Calculated properties

| Compound | Space group | Theory | Calculated smallest direct band-gap energy E<sub>g</sub>,dir [eV] |
|---|---|---|---|
| K<sub>2</sub>MnBr<sub>4</sub> | P2<sub>1</sub>/m, #11 | HSE06 hybrid DFT | 4.88 |
| SnBiAsS | R3m, #160 | HSE06 hybrid DFT | 0.34 |